First-principles data

Fe₄Sb₁₂Tl in Im3̄, #204 was studied in r2SCAN, where its volume of the conventional unit cell (34 atoms) equals 794.2 Å³.